First-principles data

Calculations on monoclinic C3H8NO5P [P21/c, monoclinic] with r²SCAN with spin–orbit coupling yield a valence-band spin-splitting energy of 0.00 meV, a valence-band spin-splitting coefficient α of 0.00 eV Å, an energy separation of the spin-split conduction bands of 0.00 meV and a coefficient α of the linear-in-k spin splitting in the conduction band of 0.00 eV Å.
With r²SCAN with spin–orbit coupling, we obtain for monoclinic lithium indium double molybdate [C2/c, monoclinic] a valence-band spin-splitting energy of 0.00 meV, a valence-band spin-splitting coefficient α of 0.00 eV Å, an energy separation of the spin-split conduction bands of 0.00 meV and a coefficient α of the linear-in-k spin splitting in the conduction band of 0.00 eV Å.
Calculations on hexagonal C3S [P63mc, hexagonal] with r²SCAN with spin–orbit coupling yield a valence-band spin-splitting energy of 0.00 meV and an energy separation of the spin-split conduction bands of 0.00 meV.
With r²SCAN with spin–orbit coupling, we obtain for rhombohedral Pb3As2Te2S4 [R-3m, rhombohedral] a valence-band spin-splitting energy of 0.00 meV, a valence-band spin-splitting coefficient α of 0.00 eV Å, an energy separation of the spin-split conduction bands of 0.00 meV and a coefficient α of the linear-in-k spin splitting in the conduction band of 0.00 eV Å.
With r²SCAN with spin–orbit coupling, we obtain for orthorhombic BaLaCuTe2Se [Cmcm, orthorhombic] a valence-band spin-splitting energy of 0.00 meV, a valence-band spin-splitting coefficient α of 0.00 eV Å, an energy separation of the spin-split conduction bands of 0.00 meV and a coefficient α of the linear-in-k spin splitting in the conduction band of 0.00 eV Å.
With r²SCAN with spin–orbit coupling, we obtain for tetragonal Rb3Pb2I2Br5 [I4/mmm, tetragonal] a valence-band spin-splitting energy of 0.00 meV, a valence-band spin-splitting coefficient α of 0.00 eV Å, an energy separation of the spin-split conduction bands of 0.00 meV and a coefficient α of the linear-in-k spin splitting in the conduction band of 0.00 eV Å.
Calculations on orthorhombic K4Au2BiSb [Amm2, orthorhombic] with r²SCAN with spin–orbit coupling yield a valence-band spin-splitting energy of 5 meV, a valence-band spin-splitting coefficient α of 0.13 eV Å, an energy separation of the spin-split conduction bands of 0.00 meV and a coefficient α of the linear-in-k spin splitting in the conduction band of 0.27 eV Å.
With r²SCAN with spin–orbit coupling, we obtain for triclinic C12H12BiCl3N2 [P-1, triclinic] a valence-band spin-splitting energy of 0.00 meV, a valence-band spin-splitting coefficient α of 0.00 eV Å, an energy separation of the spin-split conduction bands of 0.00 meV and a coefficient α of the linear-in-k spin splitting in the conduction band of 0.00 eV Å.
Calculations on triclinic Cs2PSe5 [P-1, triclinic] with r²SCAN with spin–orbit coupling yield a valence-band spin-splitting energy of 0.00 meV, a valence-band spin-splitting coefficient α of 0.00 eV Å, an energy separation of the spin-split conduction bands of 0.00 meV and a coefficient α of the linear-in-k spin splitting in the conduction band of 0.00 eV Å.
Calculations on Cs3Na2SnP3 [Cmce] with r²SCAN with spin–orbit coupling yield a valence-band spin-splitting energy of 0.00 meV, a valence-band spin-splitting coefficient α of 0.00 eV Å, an energy separation of the spin-split conduction bands of 0.00 meV and a coefficient α of the linear-in-k spin splitting in the conduction band of 0.00 eV Å.
Calculations on rhombohedral CsGaAl2Cl8 [R-3, rhombohedral] with r²SCAN with spin–orbit coupling yield a valence-band spin-splitting energy of 0.00 meV, a valence-band spin-splitting coefficient α of 0.00 eV Å, an energy separation of the spin-split conduction bands of 0.00 meV and a coefficient α of the linear-in-k spin splitting in the conduction band of 0.00 eV Å.
Calculations on hexagonal SrThN2 [P63/mmc, hexagonal] with r²SCAN with spin–orbit coupling yield a valence-band spin-splitting energy of 0.00 meV, a valence-band spin-splitting coefficient α of 0.00 eV Å, an energy separation of the spin-split conduction bands of 0.00 meV and a coefficient α of the linear-in-k spin splitting in the conduction band of 0.00 eV Å.